Simulation summary

## rocksalt LiCl
PBEsol+SOC results
cell volume V (8 atoms): 130.2 Å³

## rhombohedral YBi3Te6 (No. 166)
r²SCAN+rVV10 results
cell volume V (hexagonal axes, 60 atoms): 2106 Å³

## beta-Li3Sb
revPBE+D3(BJ)+SOC results
cell volume V (Z = 4): 245.2 Å³

## monoclinic NaLaSe2 (No. 12)
r²SCAN+rVV10 results
cell volume V: 1117 Å³
number of formula units Z: 10
volume per atom: 27.92 Å³

## Sb4SeSTe4 (Pm)
DFT-PBE results
cell volume V: 329.8 Å³
number of atoms in the cell: 10

## cubic Cu (No. 225)
DFT-r2SCAN results
cell volume V: 45.94 Å³
number of atoms in the cell: 4

## triclinic TaW2MoTcO15 (No. 2)
DFT-r2SCAN results
cell volume V (Z = 2): 560.4 Å³

## LiTmTe2 (P-3m1)
r²SCAN+rVV10 results
cell volume V (Z = 1): 110.7 Å³

## hexagonal Hf4AuC2Sb (No. 187)
DFT-r2SCAN results
cell volume V (8 atoms): 134.6 Å³
volume per atom: 16.83 Å³

## tetragonal Rh3Cu5 (No. 119)
DFT-PBEsol results
cell volume V (Z = 2): 196.6 Å³

## triclinic CuWO4
BLYP results
cell volume V (Z = 2): 154.3 Å³
volume per atom: 12.86 Å³

## cubic BAs
HSE06+D3 results
cell volume V: 105.4 Å³
number of atoms in the cell: 8
volume per atom: 13.18 Å³

## ZrW2 (P63/mmc)
DFT-PBEsol results
cell volume V (12 atoms): 217.9 Å³
volume per atom: 18.16 Å³

## rhombohedral CaAg2CdCl6 (No. 148)
r²SCAN+rVV10 results
cell volume V (hexagonal axes): 735.0 Å³
number of formula units Z: 3

## monoclinic NaCuO (No. 12)
DFT-r2SCAN results
cell volume V (12 atoms): 198.5 Å³

## CrB-type ZrPt
DFT-r2SCAN results
cell volume V: 153.1 Å³
number of atoms in the cell: 8
volume per atom: 19.14 Å³

## α-BiF3
BLYP+D3 results
cell volume V: 203.1 Å³
number of formula units Z: 4
volume per atom: 12.69 Å³

## Zr2SnS5Se (P3m1)
PET-OMAD-S+D3(BJ) (machine-learned potential) results
cell volume V (Z = 1): 189.1 Å³

## Mg3Hg2Se5 (I-4m2)
r²SCAN+rVV10 results
cell volume V: 543.9 Å³
number of formula units Z: 2
volume per atom: 27.19 Å³

## trigonal TaWCN (No. 156)
DFT-PBEsol results
cell volume V (4 atoms): 42.26 Å³

## tetragonal AgMo3 (No. 123)
PET-OMAD-S (machine-learned potential) results
cell volume V (Z = 1): 62.96 Å³

## monoclinic NaUO3Cl (No. 11)
r²SCAN+rVV10 results
cell volume V (Z = 2): 213.2 Å³

## tetragonal YTiZrIr2 (No. 119)
DFT-HSE06 results
cell volume V: 205.5 Å³
number of atoms in the cell: 10

## rhombohedral RbLuSe2 (No. 166)
DFT-r2SCAN results
cell volume V (hexagonal axes): 353.2 Å³
number of formula units Z: 3